Er2MoO5 (C2/m)
functional: DFT (r2SCAN)
unit cell volume: 410.9 Å³
number of formula units Z: 4

LiBi (P4/mmm)
functional: DFT (PBEsol)
unit-cell volume: 46.30 Å³
number of atoms in the cell: 2

Y4Ti4Ga3Ge (I4mm)
functional: PET-OMat-S (machine-learned potential)
cell volume: 518.3 Å³
number of atoms in the cell: 24

Sn4S5 (I4/m)
functional: r2SCAN+rVV10
cell volume (18 atoms): 432.7 Å³

Mg6MnAs2 (P3)
functional: DFT (r2SCAN)
remark: doubtful
volume of the conventional unit cell (18 atoms): 371.3 Å³

MgIn2HfO6 (P-6m2)
functional: SevenNet-l3i5 (machine-learned potential)
volume of the unit cell (10 atoms): 130.9 Å³
volume per atom: 13.09 Å³

CaFe2O2Se2 (P21/c)
functional: DFT (r2SCAN)
volume of the unit cell: 273.1 Å³
number of formula units Z: 2

Zr2VMo (Fm-3m)
functional: DFT (PBEsol)
remark: not the ground state
unit cell volume (16 atoms): 289.5 Å³
volume per atom: 18.10 Å³

Nb2Al (I4/mcm)
functional: DFT-LDA
unit-cell volume: 199.8 Å³
number of formula units Z: 4
volume per atom: 16.65 Å³

MgSc2Au2 (P4/mbm)
functional: r2SCAN+D3(BJ)
unit cell volume (Z = 2): 200.1 Å³

CrPt2Al4 (R-3m)
functional: hybrid DFT (HSE06)
unit cell volume (hexagonal axes, Z = 3): 322.3 Å³
volume per atom: 15.35 Å³

LaSbAs2O8 (I-4)
functional: MACE-MPA-0+D3(BJ) (machine-learned potential)
unit cell volume: 308.8 Å³
number of formula units Z: 2

MnGeF6 (R-3)
functional: r2SCAN+U
unit cell volume (hexagonal axes, 24 atoms): 305.5 Å³
volume per atom: 12.73 Å³

Mg2SnZnO4 (P4/mmm)
functional: DFT (r2SCAN)
unit cell volume (Z = 1): 92.81 Å³

corundum-type Mg4Ta2O9 (P-3c1)
functional: hybrid DFT (HSE06)
cell volume: 322.8 Å³
number of atoms in the cell: 30

Cs2CrF5 (P4/mmm)
functional: hybrid DFT (HSE06)
conventional cell volume: 177.1 Å³
number of formula units Z: 1

Ca2TeO (P4/mmm)
functional: MS1
cell volume (4 atoms): 101.3 Å³

nitryl chloride (NO2Cl) (Pmmn)
functional: optB86b-vdW
unit cell volume (8 atoms): 149.0 Å³

ScRh2Pt (P4/mmm)
functional: r2SCAN+rVV10
volume of the conventional unit cell: 59.69 Å³
number of atoms in the cell: 4

antifluorite potassium monoxide
functional: DFT (PBEsol)
conventional cell volume: 255.7 Å³
number of atoms in the cell: 12

SrIrSb (C2/m)
functional: r2SCAN+rVV10
volume of the conventional unit cell (12 atoms): 312.5 Å³

PdPbBr6 (R-3m)
functional: BEEF-vdW
volume of the unit cell (hexagonal axes): 880.0 Å³
number of atoms in the cell: 24
volume per atom: 36.67 Å³

TmAlO3 (P63/mmc)
functional: DFT (PBEsol)
unit cell volume (Z = 2): 112.9 Å³

Ag2HgSnTeSe3 (Cm)
functional: DFT (r2SCAN)
unit cell volume (16 atoms): 472.2 Å³